Ag2Se2Sr (space group No. 141) by DFT-r2SCAN → unit cell volume 530.0 Å³, number of formula units Z 4
Ca3P4 (space group No. 43) by DFT-PBEsol → cell volume 1209 Å³, number of atoms in the cell 56
AmK2O12Te3 (space group No. 166) by DFT-r2SCAN → volume of the conventional unit cell (hexagonal axes, Z = 3) 868.3 Å³, volume per atom 16.08 Å³
Ag2CdGeSe4 (space group No. 82) by DFT-r2SCAN → unit cell volume (Z = 2) 424.0 Å³, volume per atom 26.50 Å³
Y4SnGeTe2 (space group I-4m2) by r2SCAN+rVV10 → volume of the unit cell 456.5 Å³, number of formula units Z 2
silicon-III by r2SCAN0 → cell volume 288.7 Å³, number of atoms in the cell 16
Ir2Pt (space group No. 164) by optB88-vdW → volume of the unit cell 45.08 Å³, number of atoms in the cell 3
LiCd2GaTe4 (space group I-42m) by AM05 → unit cell volume 513.9 Å³, number of formula units Z 2
La2NiSb (space group No. 62) by DFT-HSE06 → volume of the unit cell 442.6 Å³, number of atoms in the cell 16
Ag2F8V (space group No. 12) by r2SCAN+rVV10 → cell volume 291.3 Å³, number of formula units Z 2
HfNiS2 (space group No. 186) by DFT-r2SCAN → conventional cell volume 133.8 Å³, number of formula units Z 2
Ag6CaSn2 (space group No. 123) by HSEsol+SOC → unit cell volume (9 atoms) 187.8 Å³
ordered In0.5Al0.5As0.5Sb0.5 (space group No. 156) by PET-OMat-S (machine-learned potential) → unit cell volume 119.4 Å³, number of atoms in the cell 4, volume per atom 29.86 Å³
C15 LaPt2 (space group No. 227) by BLYP → unit cell volume (Z = 8) 517.4 Å³
Al2Cu5GaZn (space group No. 36) by DFT-r2SCAN → unit cell volume (36 atoms) 484.9 Å³
Co3IrRh2 (space group No. 8) by DFT-PBEsol → unit cell volume 146.2 Å³, number of formula units Z 2, volume per atom 12.19 Å³
LaMn2P4Ru2Y (space group No. 21) by MACE-MPA-0 (machine-learned potential) → unit cell volume (Z = 2) 314.6 Å³, volume per atom 15.73 Å³
Hg2Mg4Pd (space group No. 166) by HISS → unit-cell volume (hexagonal axes) 431.9 Å³, number of atoms in the cell 21
monazite cerium phosphate by MS2 → unit cell volume 299.5 Å³, number of atoms in the cell 24, volume per atom 12.48 Å³
V2GeSn (space group Pmm2) by rev-vdW-DF2 → unit cell volume (8 atoms) 157.0 Å³, volume per atom 19.63 Å³
InTa3 (space group No. 65) by r2SCAN+SOC → volume of the conventional unit cell 150.5 Å³, number of atoms in the cell 8, volume per atom 18.81 Å³
Cu3In3Ni2Pd4 (space group No. 156) by DFT-PBEsol → unit cell volume 172.9 Å³, number of atoms in the cell 12
B4Mn2V (space group No. 71) by DFT-r2SCAN → volume of the unit cell (14 atoms) 114.1 Å³
MnCoNi6 (space group P4/mmm) by DFT-PBE → unit cell volume 89.54 Å³, number of atoms in the cell 8
Ge3Si4Sn (space group No. 8) by SevenNet-l3i5 (machine-learned potential) → unit cell volume 370.3 Å³, number of formula units Z 2
C15Re5Tb12 (space group No. 189) by DFT-r2SCAN → volume of the conventional unit cell (32 atoms) 511.4 Å³
Al2CuLi4Zn (space group No. 65) by DFT-HSE06 → unit cell volume 241.5 Å³, number of atoms in the cell 16
Bi3SeTe2 (space group No. 156) by PBE+D3(BJ) → unit cell volume (12 atoms) 382.5 Å³
AuSi3Sr2 (space group No. 69) by DFT-r2SCAN → cell volume V 2264 Å³, number of atoms in the cell 96
xenon (space group No. 225) by r2SCAN+D3(BJ) → conventional cell volume (4 atoms) 244.9 Å³, volume per atom 61.22 Å³
wurtzite GeSi (space group No. 186) by DFT-r2SCAN → unit cell volume 85.20 Å³, number of formula units Z 2
TiSi (space group Pm-3m) by DFT-r2SCAN → volume of the unit cell 29.86 Å³, number of atoms in the cell 2, volume per atom 14.93 Å³